Computed values

Cs<sub>2</sub>GeTe<sub>4</sub> in Pnma, no. 62 was studied in the study of doping limits (r²SCAN+rVV10, against HSE06's band edges), where its n-type doping limit (E<sub>CBM</sub> − E<sub>F</sub>) equals -0.31 eV.